Computed values

HSE06, on the structure from r2SCAN+rVV10, of the electrons alone, at long wavelengths gives CuIn2AsS2 in I-4m2 a Δn (HSE06) of 0.011 and an index of refraction calculated with HSE06 of 2.913.